Mg2InGa [Fm-3m] by a learned potential, harmonic, on a structure that the potential relaxed and DFT didn't → lowest zone-center optical phonon frequency (MLIP, imaginary shown as negative) 78 cm^-1, highest Γ-point phonon frequency without LO-TO splitting (machine-learning potential) 185 cm^-1, lowest cell-doubling zone-boundary phonon frequency (MLIP, imaginary modes shown as negative) -22 cm^-1, frequency of the most unstable phonon mode with a machine-learned interatomic potential (negative, or 0 if all modes are stable) -22 cm^-1, maximum phonon frequency (machine-learning potential) 220 cm^-1